Simulation summary

Cm6OsO12 (space group R-3) / hybrid DFT (HSE06) / calculated minimum vertical gap between the valence and conduction bands: 0.10 eV
Nb2TiMo (space group Cmm2), on the lattice of Nb2WMo / PBEsol+DMFT / largest persistent d-electron local moment in the paramagnet: 0.234 Bohr magnetons / largest unscreened (instantaneous) d-shell local moment: 1.757 Bohr magnetons / effective mass enhancement: 1.154
LiFeN (space group Pnma, #62) / r²SCAN shifted to the HSE06 gap / refractive index along the a axis at 589 nm: 2.86 / refractive index nb at 589 nm: 4.04 / refractive index along the c axis at 589 nm: 3.08
Ag2InAsS4 (space group P1, #1) / DFT (r2SCAN) (remark: signs depend on the cell's orientation) / piezoelectric strain coefficient d31: 39.3 pC/N / piezoelectric strain coefficient d32: -34.8 pC/N / piezoelectric strain coefficient d33: -3.4 pC/N / piezoelectric strain coefficient d34: 49.1 pC/N / piezoelectric strain coefficient d35: 80.8 pC/N / piezoelectric strain coefficient d36: 29.1 pC/N